{"compound": "Cu2Se3O6", "space_group": "P-1", "method": "r²SCAN+rVV10", "energy above hull (E_hull) [meV/atom]": 137, "atomisation energy per atom [eV/atom]": 3.66, "crystallographic density D_x [g/cc]": 4.54}
{"compound": "Cu2Cr3HfSe8", "space_group": "R-3m", "system": "at 300 K", "method": "r2SCAN", "ω at 50% κ_ph accumulation [1/cm]": 32, "ω at 90% κ_ph accumulation [1/cm]": 97}